DFT results

With r2SCAN, we obtain for MoKO3 (space group Pm-3m, cubic) a unit cell volume of 60.10 Å³ and a number of atoms in the cell of 5.

Calculations on Cu3Co2Zr3 (space group P-62m, hexagonal) with PET-MAD-S 1.6 (machine-learned potential) yield a cell volume V (Z = 1) of 124.2 Å³.